We ran r2SCAN+rVV10 on Br1 Cl2 Rh3 Te3 (C2/m) and found that its net spin moment is 0.00 Bohr magnetons per atom. We ran optB86b-vdW on Bi2 Li4 Te1 (I4/mmm) and found that its net spin moment is 0.00 Bohr magnetons per atom. We ran optB86b-vdW on Rb2Au2P2Se6 (C2/m) and found that its net spin moment is 0.00 Bohr magnetons per atom. When filled skutterudite NdOs<sub>4</sub>Sb<sub>12</sub> is calculated with r²SCAN (remark: 4f moments left out), the net spin moment is 0.00 Bohr magnetons per atom. As measured, it has a saturation moment per atom of 0.102 μB (filled skutterudite, single crystal, 0.4 K, saturated above 2 T, magnetization). When As1 I1 Te1 (P6<sub>3</sub>mc) is calculated with vdW-DF3-opt2, the net spin moment is 0.00 Bohr magnetons per atom. We ran r²SCAN on Cu1 Mn6 Ru2 (I4/mmm) and found that its net spin moment is 0.00 Bohr magnetons per atom. We ran r²SCAN on delafossite AgScO2 (R-3m) and found that its net spin moment is 0.00 Bohr magnetons per atom. When Cu1 Fe3 Na4 O8 (R-3m) is calculated with r2SCAN+U, the net spin moment is 0.00 Bohr magnetons per atom. We ran r²SCAN on Cl1 Li3 S1 (R-3m) and found that its net spin moment is 0.00 Bohr magnetons per atom. When the (110) face of NaFeF<sub>3</sub> (sodium iron trifluoride) (Cmcm) (9.0 Å thick film) is calculated with GGA-PBE, the net spin moment is 0.80 Bohr magnetons per atom. We ran r²SCAN on Sn<sub>3</sub>O<sub>4</sub> (tritin tetraoxide) (P2<sub>1</sub>/c) and found that its net spin moment is 0.00 Bohr magnetons per atom. We ran r2SCAN+rVV10 on Cu1 Hf1 K1 Se4 Zn1 (Ama2) and found that its net spin moment is 0.00 Bohr magnetons per atom. When Au1 Cs2 Ni1 O4 (Amm2) is calculated with r2SCAN+U, the net spin moment is 0.00 Bohr magnetons per atom. We ran r²SCAN on Ce1 Mg1 Os1 Si1 (P4/nmm) and found that its net spin moment is 0.00 Bohr magnetons per atom. We ran r²SCAN on Ca1 Mn2 P2 (P-3m1) and found that its net spin moment is 0.00 Bohr magnetons per atom. When Br4 Hg1 Mn1 (R-3m) is calculated with r2SCAN+U+rVV10 (remark: the magnetic order is undecided), the net spin moment is 0.83 Bohr magnetons per atom. When AlOI (aluminum oxide iodide) (Pmmn) is calculated with r2SCAN+rVV10, the net spin moment is 0.00 Bohr magnetons per atom. When Hg1 K1 S3 Sc1 (P2<sub>1</sub>/m) is calculated with r2SCAN+rVV10, the net spin moment is 0.00 Bohr magnetons per atom. We ran r²SCAN on Ga1 Li1 O4 Tl4 (I-4) and found that its net spin moment is 0.00 Bohr magnetons per atom. When Cu2 La1 Sn2 (P4/nmm) is calculated with r²SCAN, the net spin moment is 0.00 Bohr magnetons per atom. We ran r²SCAN on CaPt2P2 (I4/mmm) and found that its net spin moment is 0.00 Bohr magnetons per atom. We ran r²SCAN on Ra3Tm4O9 (R-3) (remark: 4f moments left out) and found that its net spin moment is 0.00 Bohr magnetons per atom. When Ni2 P7 Si7 (C2) is calculated with GGA-PBE, the net spin moment is 0.00 Bohr magnetons per atom. When Al2 Ba1 Zn2 (I4/mmm) is calculated with r²SCAN, the net spin moment is 0.00 Bohr magnetons per atom. We ran GGA-PBE on double perovskite Ba<sub>2</sub>ScTaO<sub>6</sub> and found that its net spin moment is 0.00 Bohr magnetons per atom. We ran r²SCAN on Hf1 K8 O12 Ti3 (Amm2) and found that its net spin moment is 0.00 Bohr magnetons per atom. When Ca1 Zn1 (Cmcm) is calculated with GGA-PBEsol, the net spin moment is 0.00 Bohr magnetons per atom. We ran GGA-PBE on C15 ZrMo2 (Fd-3m) and found that its net spin moment is 0.00 Bohr magnetons per atom. When As2 Cs1 Na1 Pd1 (Cmcm) is calculated with HSEsol, the net spin moment is 0.00 Bohr magnetons per atom. We ran r²SCAN on Os5Ir4C (P-6m2) and found that its net spin moment is 0.00 Bohr magnetons per atom. We ran r²SCAN on BaReN2 (I-42d) and found that its net spin moment is 0.00 Bohr magnetons per atom. When Cu1 N2 P1 (R-3m) is calculated with r2SCANh, the net spin moment is 0.00 Bohr magnetons per atom.